Compound  Space group  System  Functional  Result
LiMnPO4 (lithium manganese phosphate)  Cmcm  (001) surface, terminated by a half-occupied layer of Mn over O  r2SCAN+U  site-projected magnetic moment of the outermost Mn atoms 4.01 Bohr magnetons
LaMnCuGe2  I-4m2  (001) surface, ending in half a plane of La over Ge  r2SCAN meta-GGA  site-projected magnetic moment of the outermost Mn atoms 3.73 Bohr magnetons
NiSO4  Cmcm  (112) surface, ending in O over O  r2SCAN+U  site-projected magnetic moment of the outermost Ni atoms 1.69 Bohr magnetons
F6RhZn (10-11) surface  R-3  terminated by a half-occupied layer of Zn over F  r2SCAN meta-GGA  site-projected magnetic moment of the outermost Rh atoms 0.53 Bohr magnetons